Computed values

r2SCAN+rVV10 run on SnSb3 [R-3m] finished: shear modulus G = 20.4 GPa, Young's modulus E = 51.2 GPa, ν = 0.25, calculated density = 6.72 g/cm3, bulk modulus under hydrostatic loading = 29.4 GPa, AU = 2.4
r2SCAN run on LiLu2TaO6 [Pmn21] finished: formation energy per atom = -3.41 eV atom⁻¹
r2SCAN+rVV10 run on CuC8H16S4Br [I4] finished: avg. Bader charge (Cu) = 0.53 e, avg. Bader charge (C) = -0.10 e, avg. Bader charge (H) = 0.07 e, avg. Bader charge (S) = -0.04 e, avg. Bader charge (Br) = -0.69 e
r2SCAN run on δ-WC finished: W root mean square displacement (1D RMSD) at 0 K = 0.022 Å, C root mean square displacement (1D RMSD) at 0 K = 0.048 Å
r2SCAN with spin–orbit coupling run on Cs2TiF6 [Fm-3m], holes (remark: The holes are so heavy that they may hop rather than move in bands, which the calculation assumes) finished: 600 K Seebeck coefficient when doped to 1e+18 carriers per cubic centimeter = 920 uV/K, 600 K Seebeck coefficient when doped to 1e+19 carriers per cubic centimeter = 722 uV/K, 600 K Seebeck coefficient when doped to 1e+20 carriers per cubic centimeter = 523 uV/K, 600 K Seebeck coefficient when doped to 1e+21 carriers per cubic centimeter = 324 uV/K
r2SCAN run on monoclinic Cr5Ni5Rh2 [C2/m] finished: mean Bader atomic volume of chromium = 10.5 Å3, mean Bader atomic volume of nickel = 12.3 Å3, mean Bader atomic volume of rhodium = 15.6 Å3
mBEEF run on hexagonal Ti2Te [P6_3/mmc] finished: atomic volume = 19.6 Å³/atom
r2SCAN+rVV10 run on SrMg5Bi4 [P-3m1] finished: CBM effective mass = 0.31 m_e
AM05 run on argutite (GeO2), applied [001]–[100] shear of +1.8% finished: calculated direct band gap = 0.912 eV [experimental value: unstrained GeO2 (rutile, P42/mnm): band gap 4.68 eV]
HSE06 with spin–orbit coupling run on Cu4HfS4 [I-42m], holes finished: 600 K Seebeck coefficient when doped to 1e+18 carriers per cubic centimeter = 811 uV/K, 600 K Seebeck coefficient when doped to 1e+19 carriers per cubic centimeter = 613 uV/K, 600 K Seebeck coefficient when doped to 1e+20 carriers per cubic centimeter = 416 uV/K, 600 K Seebeck coefficient when doped to 1e+21 carriers per cubic centimeter = 226 uV/K
r2SCAN+U and PBEsol+U run on CoGa2O4 [Imma] finished: static εr = 11.1 [experimental value: CoGa2O4 (spinel, Fd-3m): static permittivity 9.2]
r2SCAN+rVV10 with HSE06 band edges run on tetragonal CdZnSe2 [I-42d], point defect Se_Cd finished: emission linewidth at 300 K for electron capture by the +1 charge state = 0.39 eV